Computed values

| Formula | Space group | Theory | Result |
|---|---|---|---|
| CoV2 | I4/mcm, no. 140 | MS1 | cell volume (Z = 4) 148.7 Å³; volume per atom 12.39 Å³ |
| VTaH | Cm, no. 8 | DFT-PBEsol | cell volume (Z = 2) 66.45 Å³ |